Simulation summary

At the PET-MAD-S 1.6 (machine-learned potential) level, trigonal Cd₃MgS₂Te₂ [P3m1, trigonal] (at 6 GPa) shows a lowest zone-center optical phonon frequency (negative if imaginary) of 22.51 cm^-1.